DFT results

Formula	Symmetry	Theory	Plasma energy [eV]	Root-mean-square Fermi velocity [×10⁵ m/s]	ρ·λ [×10⁻¹⁶ Ω m²]	ω<sub>p</sub>,min [eV]	Largest principal plasma frequency [eV]	ρλ product along the best axis [×10⁻¹⁶ Ω m²]
Sr<sub>3</sub>Ag<sub>4</sub>In<sub>4</sub> intermetallic	Immm, orthorhombic	r²SCAN	4.54	6.01	15.7	3.54	5.11	12.9
Ca<sub>5</sub>Ga<sub>2</sub>Bi intermetallic	I4/mcm, tetragonal	r²SCAN	1.67	2.82	54.1	1.50	1.75	50.3